Calculated properties

Measurements on Pd1 Sb1 U1 (P63/mmc) find a Sommerfeld coefficient of 62.1 mJ/(mol K²) (CaIn2 type, low-temperature C/T, lowest T or extrapolated to 0 K). Calculations on Pd1 Sb1 U1 (P6$_{3}$/mmc, #194) with r2SCAN yield an energy above the hull (EAH) of 29 meV per atom, a cohesive energy E$_{c}$ of 4.78 eV per atom, a total DOS at the Fermi energy of 0.40 per eV per atom, a γ$_{bare}$ of 2.85 mJ/(mol K²), a D$_{calc}$ of 10.87 g/cc and an energy of formation including the spin-orbit interaction of -0.714 eV per atom.

Calculations on Al7 Au3 Lu1 (R$\bar{3}$c, #167) with r2SCAN yield an energy above the hull (EAH) of 6 meV per atom, a cohesive energy E$_{c}$ of 4.14 eV per atom, a total DOS at the Fermi energy of 0.18 per eV per atom, a γ$_{bare}$ of 4.7 mJ/(mol K²), a D$_{calc}$ of 8.18 g/cc and an energy of formation including the spin-orbit interaction of -0.560 eV per atom.

With r2SCAN, we obtain for Hf1 Ir1 Mn1 Ti1 (F$\bar{4}$3m, #216) a cohesive energy E$_{c}$ of 5.96 eV per atom, a total DOS at the Fermi energy of 0.17 per eV per atom, a γ$_{bare}$ of 1.64 mJ/(mol K²), a D$_{calc}$ of 12.89 g/cc and an energy of formation including the spin-orbit interaction of -0.619 eV per atom.

Calculations on Ni1 Pd3 Se8 (C2/m, #12) with r2SCAN+rVV10 yield an energy above the hull (EAH) of 7 meV per atom, a cohesive energy E$_{c}$ of 3.64 eV per atom, a total DOS at the Fermi energy of 0.40 per eV per atom, a γ$_{bare}$ of 11.2 mJ/(mol K²) and a D$_{calc}$ of 7.19 g/cc.

With r2SCAN+rVV10, we obtain for Ce1 Pd1 Rb1 Te3 (P2$_{1}$/m, #11) an energy above the hull (EAH) of 125 meV per atom, a cohesive energy E$_{c}$ of 3.97 eV per atom, a total DOS at the Fermi energy of 0.26 per eV per atom, a γ$_{bare}$ of 3.60 mJ/(mol K²), a D$_{calc}$ of 5.65 g/cc and an energy of formation including the spin-orbit interaction of -1.111 eV per atom.

With r2SCAN+rVV10, harmonic, we obtain for Sc4 Si1 Te3 (P6$_{3}$/mmc, #194) (element: Te) a high-to-low edge ratio of the lowest-lying vibrational band gap at the r2SCAN level (1 if no gap opens) of 1.13, a zero-point vibrational energy (ZPVE) from the r2SCAN meta-GGA of 31.6 meV per atom, a phonon entropy at 298 K calculated with r2SCAN of 266.4 J/(mol K), an average vibrational frequency of Te (r2SCAN) of 116 cm⁻¹, a r²SCAN average force constant of tellurium of 114 N/m and a square root of the one-axis MSD of tellurium atoms at 0 K calculated with the r²SCAN functional of 0.0364 Å.

Calculations on Ag5Hg2In5(SO4)12 (P2/m) with a learned potential, harmonic, on a structure that the potential relaxed and DFT didn't yield a MLIP ratio of the top to the bottom of the first phonon gap (1 if gapless) of 1.23, a vibrational zero-point energy calculated with a machine learning force field of 89.4 meV per atom and a S$_{vib}$ (298 K, MLIP) of 1526 J/(mol K).

With r2SCAN, we obtain for B19 MoRh (Pmma, #51) a S$_{vib}$(50 K) of 3.2 J/(mol K), a S$_{vib}$(100 K) of 17.0 J/(mol K), a S$_{vib}$(200 K) of 43.2 J/(mol K), a S$_{vib}$(298 K) of 61.4 J/(mol K), a S$_{vib}$(600 K) of 95.0 J/(mol K) and a S$_{vib}$(1000 K) of 120.4 J/(mol K).